DFT results

With GGA-PBEsol, we obtain for Ta2W3IrAl2 (P4mm) an elastic modulus C33 of 381.8 GPa, an elastic modulus C44 of 89.47 GPa and a Poisson's ratio (Voigt–Reuss–Hill average) of 0.364.

Calculations on HfVW (P4/nmm) with GGA-PBEsol yield an elastic modulus C33 of 226.8 GPa, an elastic modulus C44 of 28.57 GPa, a direction-averaged Drude plasma frequency of 5.167 eV, an unscreened plasma energy in the basal plane of 5.709 eV, a c-axis Drude plasma frequency of 3.861 eV and a direction-averaged ρλ of 7.354 10⁻¹⁶ Ω m².

Calculations on monoclinic LaPO4 with BEEF-vdW yield an elastic modulus C33 of 147 GPa, an elastic modulus C44 of 42.7 GPa and an elastic modulus C66 of 43.0 GPa.

Calculations on ZnHfO3 (R-3) with GGA-PBEsol yield an elastic modulus C33 of 222.5 GPa, an elastic modulus C44 of 26.69 GPa, a Poisson's ratio (Voigt–Reuss–Hill average) of 0.391, a polycrystalline longitudinal sound velocity of 5.119 km s⁻¹, a transverse acoustic velocity vT in polycrystalline form of 2.169 km s⁻¹ and a ΘD (elastic) of 323.9 K.

Calculations on orthorhombic ZnSb (No. 61) with LDA yield an elastic modulus C33 of 107 GPa, an elastic modulus C44 of 21.8 GPa and an elastic modulus C66 of 37.3 GPa.

With PBE+D3, we obtain for Ta4AlC3 (P63/mmc) an elastic modulus C33 of 394 GPa, an elastic modulus C44 of 190 GPa and an elastic modulus C66 of 151 GPa.

Calculations on PbGe3 (No. 122) with HSE yield an elastic modulus C33 of 89.90 GPa, an elastic modulus C44 of 47.43 GPa, a Poisson's ratio (Voigt–Reuss–Hill average) of 0.219, a polycrystalline longitudinal sound velocity of 4.006 km s⁻¹, a transverse acoustic velocity vT in polycrystalline form of 2.404 km s⁻¹ and a ΘD (elastic) of 264.1 K.

With HSE, we obtain for Al3Ir3Si (No. 166) an elastic modulus C33 of 358.4 GPa, an elastic modulus C44 of 78.65 GPa, a Poisson's ratio (Voigt–Reuss–Hill average) of 0.326, a polycrystalline longitudinal sound velocity of 5.456 km s⁻¹, a transverse acoustic velocity vT in polycrystalline form of 2.774 km s⁻¹ and a ΘD (elastic) of 379.2 K.

With GGA-PBEsol, we obtain for Ru4WTi3 (No. 166) an elastic modulus C33 of 388.0 GPa, an elastic modulus C44 of 72.71 GPa, a Poisson's ratio (Voigt–Reuss–Hill average) of 0.359, a polycrystalline longitudinal sound velocity of 5.809 km s⁻¹, a transverse acoustic velocity vT in polycrystalline form of 2.725 km s⁻¹ and a ΘD (elastic) of 376.6 K.

Calculations on CdIn2SiO6 (R3) with GGA-PBEsol yield an elastic modulus C33 of 218.6 GPa, an elastic modulus C44 of 48.65 GPa, a Poisson's ratio (Voigt–Reuss–Hill average) of 0.336, a polycrystalline longitudinal sound velocity of 6.064 km s⁻¹, a transverse acoustic velocity vT in polycrystalline form of 3.013 km s⁻¹ and a ΘD (elastic) of 446.7 K.

With r2SCAN+rVV10, we obtain for Cr (Im-3m) an elastic modulus C33 of 320 GPa, an elastic modulus C44 of 110 GPa and an elastic modulus C66 of 110 GPa. As measured, it has a C44 of 100.8 GPa (bcc, single crystal, 298 K, adiabatic).

Calculations on antifluorite Be2B (No. 225) with r2SCAN0 yield an elastic modulus C33 of 246 GPa, an elastic modulus C44 of 134 GPa and an elastic modulus C66 of 134 GPa.